We ran rev-vdW-DF2 on Zr2TaRu6In3 (space group Cmmm) and found that its calculated band gap E_g is 0.00 eV.